Calculated properties

Crystal & Space group & Theory & DD-r²SCANH E$_{g}$(min. direct) − E$_{g}$(fundamental) [eV] \\
\hline
TlRa2TaO6 & Fm-3m & DD-r2SCANH with spin-orbit coupling & 0.31 \\
KBa2NbS4F2 & P-1 & DD-r2SCANH with spin-orbit coupling & 0.23 \\